Calculated properties

HSE06+D3(BJ) gives ZrS2 (space group Cmc21, orthorhombic) a unit cell volume (12 atoms) of 259.8 Å³ and a volume per atom of 21.65 Å³.
DFT (PBEsol) gives beta-U3O8 a conventional cell volume of 660.1 Å³ and a number of formula units Z of 4.
MACE-MPA-0 (machine-learned potential) predicts that TiMoSi2 (space group Pmm2, orthorhombic) (remark: doubtful: it relaxed to a cell whose proportions differ from the given one's by over 8%) has a cell volume V of 57.14 Å³, a number of formula units Z of 1 and a volume per atom of 14.29 Å³.
r2SCAN+rVV10 predicts that In3Se2S2 (space group C2/m) has a volume of the unit cell of 329.1 Å³ and a number of atoms in the cell of 14.